Calculations on AuCd2HgO4 (C2/m) with HSE06 hybrid DFT yield a calculated band-gap energy of 0.25 eV.

Calculations on Sn2In2Sr3 (Immm) with r2SCAN meta-GGA yield a Bader partial charge averaged over Sr sites of 1.36 e, a Bader partial charge averaged over In sites of -0.66 e and a Bader partial charge averaged over Sn sites of -1.38 e.

With GGA-PBEsol, we obtain for Zn3MgS2Se2 (Cmm2) a cell volume per atom of 21.6 A^3/atom.

Calculations on V2Ba2Se5 (P-1) with r2SCAN meta-GGA (remark: the magnetic order is undecided) yield a largest atom-resolved magnetic moment of 2.19 Bohr magnetons, a saturation magnetization of 0.00 T, a modulus of the electron spin polarization P(E_F) of 0.00 % and an energy of the lowest non-ferromagnetic order relative to the ferromagnetic state of -1 meV per magnetic atom.

With r2SCAN meta-GGA, we obtain for Sn4Ni3MgSr2 (P-4m2) a cell volume per atom of 22.1 A^3/atom.

Calculations on VBO4 (I-4) with HSE06 hybrid DFT yield a calculated band-gap energy of 4.55 eV.

Calculations on SrCa3Pd2 (C2/m) with r²SCAN+rVV10 yield a ħω_p of 2.82 eV, a root-mean-square Fermi velocity of 4.51 ×10⁵ m/s, a resistivity–mean free path product (ρλ) of 29.8 ×10⁻¹⁶ Ω m², a ħω_p,min of 2.67 eV, a largest principal plasma frequency of 3.08 eV and a ρλ product along the best axis of 26.5 ×10⁻¹⁶ Ω m².

Calculations on CuNaCs2Cl6 (Fm-3m) with r²SCAN+rVV10 yield a cell volume per atom of 26.5 A^3/atom.

Calculations on NdP3O9 (C222_1) with r2SCAN meta-GGA yield a bulk modulus B of 76 GPa.

Calculations on W3Mo3Nb4Ta2 (Cm) with r2SCAN meta-GGA yield a cell volume per atom of 16.7 A^3/atom.

Calculations on Mn4ZrHf (P6_3mc) with PBEsol+DMFT at 600 K with a fixed double counting, paramagnetic yield an energy gap from paramagnetic DMFT of 0.0 eV, a DMFT mass enhancement of 3.09, a DMFT Sommerfeld coefficient per mole of formula units of 84.7 mJ/(mol K²), a largest DMFT instantaneous on-site magnetic moment (z component) of 2.69 Bohr magnetons and a largest long-lived local moment along one axis in paramagnetic DMFT of 1.76 Bohr magnetons.

Calculations on Ti4Zn3LaO12 (Im-3) with r²SCAN+U yield a per-atom electron population of the occupied La(5d) states of 1.1, a centroid of the occupied La 5d PDOS (E_F = 0) of -5.85 eV, a per-atom electron population of the occupied La(4f) states of 0.2, a centroid of the occupied La 4f PDOS (E_F = 0) of -4.66 eV, a per-atom electron population of the occupied Zn(3d) states of 9.9 and a centroid of the occupied Zn 3d PDOS (E_F = 0) of -7.75 eV.

Calculations on Au2BaGe (I-4m2) with r2SCAN meta-GGA yield a ħω_p of 2.51 eV, a root-mean-square Fermi velocity of 4.30 ×10⁵ m/s, a resistivity–mean free path product (ρλ) of 35.6 ×10⁻¹⁶ Ω m², a ħω_p,min of 2.31 eV, a largest principal plasma frequency of 2.86 eV and a ρλ product along the best axis of 33.3 ×10⁻¹⁶ Ω m².

With strained cells' levels (r²SCAN, without spin-orbit coupling), we obtain for Zn3LaAs3 (Pnma) an electron deformation potential of 1.2 eV.

With r²SCAN+rVV10 shifted to the HSE06 gap, we obtain for AuSeO4 (P-1) a long-wavelength refractive index of 2.58, an ε_inf of 6.67, a n(589 nm) of 1.77, an optical birefringence (λ → ∞) of 1.480, a birefringence Δn at 589 nm of 1.281 and a threshold energy for direct absorption of 1 per micrometer of 1.11 eV.

Calculations on iron platinum (001)/copper tantalum selenide (110) with r²SCAN+rVV10 yield a shortest interatomic distance across the interface of 2.44 Å.

Calculations on Al_Hf in Hf3Ba4O10 (I4/mmm) (site 4e at 0 0 0.14) with r²SCAN with HSE06 band edges yield an ε(−/0) − E_v of 1.16 eV and an E_c − ε(−/0) of 4.03 eV.

Calculations on TiZn2Sb (P4/mmm) with HISS yield a lowest optical-branch frequency at the BZ center (negative for an imaginary mode) of 102.6 1/cm.

Calculations on In0.375Al0.375Ga0.25P/In0.25Ga0.75As0.1875P0.8125, coherently strained to (001)-oriented GaAs with HSE06+SOC yield a ΔE_c (second layer relative to the first layer) of 0.031 eV, a ΔE_v (first layer relative to the second layer) of -0.313 eV, a calculated band gap E_g of the first layer of 2.108 eV and a calculated band gap E_g of the second layer of 1.826 eV.

Calculations on tantalum(V) nitride (001) deposited on MgAl2Se4 (0001) with r²SCAN+rVV10 with HSE06 band edges yield a ΔE_v (film relative to the substrate) of 0.78 eV and a ΔE_c (film relative to the substrate) of 1.06 eV.

With HSE06+BSE, we obtain for MgLa2TiO6 (R-3) (remark: doubtful) an E_b (lowest direct exciton) of 0.714 eV, a photon energy of the first optically allowed exciton resonance of 4.360 eV and a refractive index at 589 nm including excitonic effects of 2.282.

Calculations on ruthenium aluminide (110) on Zr-terminated calcium zirconate (010) (orthorhombic perovskite type) with r²SCAN+rVV10 (remark: this method failed a lab check: a work of adhesion's change between two substrates) yield an interfacial work of separation of 1.47 J m⁻², an effective work of adhesion min(W_sep, 2γ_metal) of 1.47 J m⁻² and a Young contact angle θ_Y of 117 deg.

With r2SCAN meta-GGA, we obtain for Bi2O2(TeO3) (Aem2) a NLO coefficient d_powder of 4.00 pm/V, a maximum second-order NLO coefficient d for co-polarized fundamental and SH waves of 6.43 pm/V and a Miller coefficient of 0.056 pm/V.

With PBEsol+DMFT at 600 K with J = 0.68 eV and a fixed double counting, we obtain for ScMn6GaGe5 (P-6m2) (j: 0.68, double counting: fixed, bands: pbesol, kelvin: 600) a magnetic-ion character at the poorer band edge in DMFT, set to 0 if gapless or if a wide band determines the gap of 0.00 %.

With HSE06 hybrid DFT, we obtain for a (1 1 0)-oriented InNiCoHf surface (F-43m) (6.6 Å film) a calculated band-gap energy of 0.00 eV.

With r2SCAN meta-GGA, we obtain for Pt6CuGa (Fm-3m) a Cu-site V_zz of 0.00 ×10²¹ V/m² and a Ga-site V_zz of 0.00 ×10²¹ V/m².

Calculations on SrBa2KPOTe (Imm2) with Slack's formula on r²SCAN+rVV10's elastic constants yield a κ_L (Slack, 300 K) of 2.6 W/(m K).

Calculations on AlZnNi3Y (P2/m) with r2SCAN meta-GGA yield a cell volume per atom of 14.5 A^3/atom.

Calculations on Sm_Zn in Sn2Zn2As3P (C2) with r²SCAN+rVV10 with HSE06 band edges (remark: 4f levels left out) yield an ε(0/+) − E_v of 0.96 eV and an E_c − ε(0/+) of 0.00 eV.

With r²SCAN+rVV10, we obtain for SrRb2I2Cl2 (I4/mmm) an energy above the convex hull of 45 meV atom⁻¹, an energy of cohesion of 3.49 eV/atom, a D_calc of 3.38 g/cc and a formation energy E_f calculated with spin–orbit coupling (SOC) of -2.181 eV/atom.

Calculations on Cs3Ce3SnS8 (R-3m) with r²SCAN+rVV10 yield a Fermi-level density of states of 0.81 per eV per atom.

With PET-OMAD-S (machine-learned potential), we obtain for La4Al3 (R-3) (remark: without LO-TO splitting) a highest-frequency Γ mode without LO–TO splitting of 227 1/cm.